DFT results

Compound, Symmetry, System, Method, Remark, Result
Co₅Ni₂, -, "(001) slab, about 11 Å thick ({210} on the underlying cubic axes)", PBEsol+DMFT, -, Sommerfeld coefficient γ 140.49 mJ/(mol K²)
orthorhombic Zn₂CoMn₉N₁₂, No. 69, -, "a learned potential, quasi-harmonic to first order, at constant pressure, without any electrons' part, on a structure that the potential relaxed and DFT didn't", -, heat capacity at constant pressure at 300 K by a learned potential 497 J/(mol K)
hexagonal Ba₂NiCuAs₂, No. 187, -, PBEsol+DMFT, -, Sommerfeld coefficient γ 6.252 mJ/(mol K²)
In3(PO4)2, I-43d, -, DFT (r2SCAN), -, heat capacity at 50 K and constant volume 60 J/(mol K); heat capacity at 100 K and constant volume 114 J/(mol K); heat capacity at 200 K and constant volume 183 J/(mol K); heat capacity at 298 K and constant volume 226 J/(mol K); heat capacity at 600 K and constant volume 286 J/(mol K); heat capacity at 1000 K and constant volume 308 J/(mol K)
orthorhombic Co₂Ni₂SnSi, No. 26, -, PBEsol+DMFT, -, Sommerfeld coefficient γ 18.996 mJ/(mol K²)
orthorhombic Y₂TiO₅, No. 62, -, "r²SCAN, harmonic, at constant volume", -, "molar heat capacity at constant volume at 298 K (harmonic, r²SCAN) 154.4 J/(mol K)"
SrCuSi4O10, P4/ncc, -, DFT (r2SCAN), -, vibrational entropy S_vib at T = 50 K 24 J/(mol K); vibrational entropy S_vib at T = 100 K 75 J/(mol K); vibrational entropy S_vib at T = 200 K 181 J/(mol K); vibrational entropy S_vib at T = 298 K 274 J/(mol K); vibrational entropy S_vib at T = 600 K 486 J/(mol K); vibrational entropy S_vib at T = 1000 K 672 J/(mol K)
tetragonal ScMg₅Pd₄, No. 123, -, DFT (r2SCAN), -, hull distance 77 meV atom⁻¹; E_coh per atom 3.47 eV atom⁻¹; density of states at the Fermi level 0.44 per eV per atom; unrenormalized Sommerfeld coefficient γ0 10.4 mJ/(mol K²); density 5.72 g/cm³
Ag4Bi3InS8, R-3m, -, DFT (r2SCAN), -, hull distance 28 meV atom⁻¹; E_coh per atom 3.13 eV atom⁻¹; density of states at the Fermi level 0.04 per eV per atom; unrenormalized Sommerfeld coefficient γ0 1.6 mJ/(mol K²); density 6.84 g/cm³; spin-orbit-corrected formation energy per atom -0.297 eV atom⁻¹
orthorhombic MgTa₂O₅, No. 36, -, "PET-MAD, harmonic, at constant volume, on a structure that the potential relaxed and DFT didn't", -, "lattice specific heat Cv at 298 K (harmonic phonons, ML potential) 149.6 J/(mol K)"
C15 TaV2, Fd-3m, -, PBEsol+DMFT, -, Sommerfeld coefficient γ 17.673 mJ/(mol K²)
hexagonal ScAuGe, No. 189, -, DFT (r2SCAN), -, hull distance 17 meV atom⁻¹; E_coh per atom 4.55 eV atom⁻¹; density of states at the Fermi level 0.17 per eV per atom; unrenormalized Sommerfeld coefficient γ0 1.17 mJ/(mol K²); density 9.55 g/cm³; spin-orbit-corrected formation energy per atom -0.786 eV atom⁻¹
hexagonal Hf₄AuC₂As, No. 187, -, DFT (r2SCAN), -, hull distance 57 meV atom⁻¹; E_coh per atom 6.81 eV atom⁻¹; density of states at the Fermi level 0.41 per eV per atom; unrenormalized Sommerfeld coefficient γ0 7.76 mJ/(mol K²); density 13.02 g/cm³; spin-orbit-corrected formation energy per atom -0.942 eV atom⁻¹
tetragonal Ca₂La₂Co, No. 123, -, DFT (r2SCAN), -, hull distance 68 meV atom⁻¹; E_coh per atom 3.32 eV atom⁻¹; density of states at the Fermi level 0.88 per eV per atom; unrenormalized Sommerfeld coefficient γ0 10.35 mJ/(mol K²); density 4.04 g/cm³
orthorhombic Hg₂BeTe₃, No. 36, -, "r²SCAN+rVV10, harmonic", -, "first phonon band gap edge ratio from r2SCAN (upper/lower, 1 when there is no gap) 2.67; r2SCAN-calculated energy of zero-point motion 27.1 meV atom⁻¹; vibrational entropy S_vib at 298 K (r2SCAN) 267.0 J/(mol K)"
monoclinic La₃Ir₄Zn₇, No. 12, -, DFT (r2SCAN), -, hull distance 50 meV atom⁻¹; E_coh per atom 4.13 eV atom⁻¹; density of states at the Fermi level 0.44 per eV per atom; unrenormalized Sommerfeld coefficient γ0 14.4 mJ/(mol K²); density 10.37 g/cm³; spin-orbit-corrected formation energy per atom -0.508 eV atom⁻¹
tetragonal gadolinium oxytelluride (Gd2O2Te), No. 139, -, DFT (r2SCAN), -, heat capacity at 50 K and constant volume 37.5 J/(mol K); heat capacity at 100 K and constant volume 66.0 J/(mol K); heat capacity at 200 K and constant volume 95.5 J/(mol K); heat capacity at 298 K and constant volume 108.5 J/(mol K); heat capacity at 600 K and constant volume 120.0 J/(mol K); heat capacity at 1000 K and constant volume 123.0 J/(mol K)
orthorhombic MnSnO₄, No. 65, -, r²SCAN+U, -, vibrational entropy S_vib at T = 100 K 18.0 J/(mol K); vibrational entropy S_vib at T = 200 K 57.0 J/(mol K); vibrational entropy S_vib at T = 298 K 94.8 J/(mol K); vibrational entropy S_vib at T = 600 K 181.8 J/(mol K); vibrational entropy S_vib at T = 1000 K 253.8 J/(mol K)
tetragonal ZrPt₂In₇, No. 139, -, DFT (r2SCAN), -, hull distance 18 meV atom⁻¹; E_coh per atom 3.87 eV atom⁻¹; density of states at the Fermi level 0.29 per eV per atom; unrenormalized Sommerfeld coefficient γ0 6.8 mJ/(mol K²); density 9.69 g/cm³; spin-orbit-corrected formation energy per atom -0.473 eV atom⁻¹
amorphous In47Ga37Zn16 oxide, -, -, r²SCAN+rVV10, a learned potential made the glass, vibrational entropy at 300 K 2.60 k_B per atom; zero-point vibrational energy (ZPVE) 63.6 meV atom⁻¹
orthorhombic Sr₄GaGe₃, No. 25, -, DFT (r2SCAN), -, hull distance 9 meV atom⁻¹; E_coh per atom 3.40 eV atom⁻¹; density of states at the Fermi level 0.25 per eV per atom; unrenormalized Sommerfeld coefficient γ0 4.80 mJ/(mol K²); density 4.51 g/cm³
tetragonal Sc₂CuIn, No. 123, -, DFT (r2SCAN), -, hull distance 27 meV atom⁻¹; E_coh per atom 4.00 eV atom⁻¹; density of states at the Fermi level 0.63 per eV per atom; unrenormalized Sommerfeld coefficient γ0 5.92 mJ/(mol K²); density 5.67 g/cm³
monoclinic Cs₂Ge₂S₅, No. 15, -, r²SCAN+rVV10, -, vibrational entropy S_vib at T = 50 K 64.8 J/(mol K); vibrational entropy S_vib at T = 100 K 143.1 J/(mol K); vibrational entropy S_vib at T = 200 K 255.6 J/(mol K); vibrational entropy S_vib at T = 298 K 333.9 J/(mol K); vibrational entropy S_vib at T = 600 K 483.3 J/(mol K); vibrational entropy S_vib at T = 1000 K 595.8 J/(mol K)
tetragonal PrScGe, No. 139, -, DFT (r2SCAN), -, hull distance 0.0 meV atom⁻¹; density of states at the Fermi level 0.49 per eV per atom; unrenormalized Sommerfeld coefficient γ0 3.42 mJ/(mol K²); density 5.66 g/cm³; net non-4f magnetic moment 1 μB per formula unit